Pd3Ag2Sb (space group Cmmm, #65) | optB88-vdW | volume of the conventional unit cell 208.9 Å³ | number of formula units Z 2 | volume per atom 17.41 Å³